{"compound": "tetragonal ScSr2O3H", "space_group": "No. 107", "method": "DFT (LDA)", "volume of the unit cell (Z = 2) [Å³]": 200.3}
{"compound": "cubic ZnCo2Zr", "space_group": "No. 225", "method": "DFT (r2SCAN)", "unit cell volume (16 atoms) [Å³]": 222.7, "volume per atom [Å³]": 13.92}
{"compound": "tetragonal Nb2TiAs", "space_group": "No. 82", "method": "DFT (r2SCAN)", "conventional cell volume [Å³]": 544.6, "number of atoms in the cell": 32}
{"compound": "trigonal RuCrMo2N4", "space_group": "No. 164", "method": "BLYP", "volume of the unit cell [Å³]": 80.75, "number of formula units Z": 1, "volume per atom [Å³]": 10.09}
{"compound": "orthorhombic IrTiSi2", "space_group": "No. 31", "method": "PET-MAD-S 1.6 (machine-learned potential)", "unit cell volume (Z = 2) [Å³]": 112.7}
{"compound": "orthorhombic Sc3SiSe2", "space_group": "No. 71", "method": "r2SCAN+rVV10", "cell volume [Å³]": 243.8, "number of formula units Z": 2}
{"compound": "tetragonal Cd7PdMg8Si16P32", "space_group": "No. 81", "method": "r2SCANh", "conventional cell volume (64 atoms) [Å³]": 1328, "volume per atom [Å³]": 20.75}
{"compound": "tetragonal ZrSiO", "space_group": "No. 129", "method": "DFT-PBE", "volume of the unit cell [Å³]": 80.18, "number of atoms in the cell": 6}